Calculated properties

Ni2Pt3Co2Fe (P4mm), (110) surface, 5.7 Å film / DFT-r2SCAN / density of states N(E) averaged over approximately EF ± 0.2 eV: 0.776 states/eV per atom / spin polarization near the Fermi level: -62.06 % / maximum atom-resolved spin moment: 3.269 μB
CuAg2Pt3 (P-3m1), -1% uniaxial strain along [11-20] / DFT-HSE06 / density of states N(E) averaged over approximately EF ± 0.2 eV: 0.310 states/eV per atom / ΔE vs. the undeformed cell: 1.211 meV atom⁻¹ / stress along the uniaxial loading direction (positive for tension): -2.583 GPa
Zn4IrSc5 (P4/mmm), (110) surface, 9.3 Å film / DFT-PBEsol / density of states N(E) averaged over approximately EF ± 0.2 eV: 0.927 states/eV per atom
ε-Fe3C, -2.25% biaxial strain in the (0001) plane / MS0 / density of states N(E) averaged over approximately EF ± 0.2 eV: 0.633 states/eV per atom / spin polarization near the Fermi level: -34.01 % / maximum atom-resolved spin moment: 2.163 μB
Zr2ScMg (Pmm2), (110) surface, 10.3 Å film / HISS / density of states N(E) averaged over approximately EF ± 0.2 eV: 0.871 states/eV per atom
Al3Co2 (I4/mmm), at 3 GPa / DFT-r2SCAN / density of states N(E) averaged over approximately EF ± 0.2 eV: 0.265 states/eV per atom / spin polarization near the Fermi level: 57.41 % / maximum atom-resolved spin moment: 0.725 μB
Mo3TaCN (Imm2), (100) surface, 4.3 Å film / DFT-PBEsol / density of states N(E) averaged over approximately EF ± 0.2 eV: 0.706 states/eV per atom
Ru2NiAl3 (P4/mmm), +0.8% uniaxial strain along [001] / AM05 / density of states N(E) averaged over approximately EF ± 0.2 eV: 0.565 states/eV per atom / ΔE vs. the undeformed cell: 0.520 meV atom⁻¹ / stress along the uniaxial loading direction (positive for tension): 1.990 GPa
Y2MgSe3, slab model of the (001) surface, about 9 Å thick (on the ordered crystal's own axes), with Dy for the outermost Y / PBEsol+SOC / density of states N(E) averaged over approximately EF ± 0.2 eV: 2.409 states/eV per atom / maximum atom-resolved spin moment: 4.284 μB / maximum absolute site-resolved orbital moment m_orb: 2.889 μB
PtRuW2 (I4/mmm) / r²SCAN+SOC / density of states N(E) averaged over approximately EF ± 0.2 eV: 0.422 states/eV per atom / ⟨vF⟩: 6.857 10⁵ m/s
Ni6SiGa (P4/mmm) / DFT-PBEsol / density of states N(E) averaged over approximately EF ± 0.2 eV: 0.926 states/eV per atom / spin polarization near the Fermi level: -25.00 % / maximum atom-resolved spin moment: 0.151 μB
Co2NpGe2 (I4/mmm) / DFT (LDA) / density of states N(E) averaged over approximately EF ± 0.2 eV: 2.121 states/eV per atom / spin polarization near the Fermi level: 72.49 % / maximum atom-resolved spin moment: 3.289 μB
AlCu2Pt (I-4m2), (100) surface, 3.7 Å film / HISS (remark: doubtful) / density of states N(E) averaged over approximately EF ± 0.2 eV: 0.316 states/eV per atom
Rh2CdHg3 (Cmmm), +3% uniaxial strain along [010], other dimensions held / SCAN / density of states N(E) averaged over approximately EF ± 0.2 eV: 0.387 states/eV per atom
ZnAu2Sc (Fm-3m) / DFT-r2SCAN / density of states N(E) averaged over approximately EF ± 0.2 eV: 0.466 states/eV per atom / ⟨vF⟩: 7.712 10⁵ m/s
Sn2Au (R-3m), +2.25% shear strain between [11-20] and [0001] / HISS (remark: doubtful: it relaxed to a cell whose proportions differ from the given one's by over 8%) / density of states N(E) averaged over approximately EF ± 0.2 eV: 0.443 states/eV per atom / ⟨vF⟩: 10.61 10⁵ m/s / ΔE vs. the undeformed cell: 1.527 meV atom⁻¹ / shear stress τ: 0.517 GPa